Computed values

According to r2SCAN+rVV10, P-6m2 WN(0001) on P4/mbm KAlF4(001), fit 2 has a minimum interfacial distance of 2.92 Å and a potential step due to the interface dipole of 0.600 eV.
According to r2SCAN+SOC, La4CoO8 (space group Cmmm) has a magnetocrystalline anisotropy constant of 0.18 MJ/m³, a magnetic anisotropy energy (MAE) of 0.20 meV per magnetic atom and a spin magnetization of 0.06 T.
At the HSE06+SOC level, positive charge carriers (holes) in Bi3O2S3 (space group I4/mmm) shows an absolute Seebeck coefficient S(T = 600 K) at doping level N = 1e+18 cm⁻³ of -203 μV K⁻¹, an absolute Seebeck coefficient S(T = 600 K) at doping level N = 1e+19 cm⁻³ of 221 μV K⁻¹, an absolute Seebeck coefficient S(T = 600 K) at doping level N = 1e+20 cm⁻³ of 288 μV K⁻¹ and an absolute Seebeck coefficient S(T = 600 K) at doping level N = 1e+21 cm⁻³ of 113 μV K⁻¹.
According to the study of adsorption in HSE06 (starting from r2SCAN's structures), the (301) Ru2MgLa2 surface (space group P4/mbm) (remark: on one of two sides that nearly tie) has a HSE06 ΔE_ads(H) of -1.009 eV.